Computed values

Task: estimate the MS1 result for ordered PbGe0.4Sn0.6 [Imm2] (under biaxial strain of +2% in the (010) plane).
Answer: calculated E_gap 0.00 eV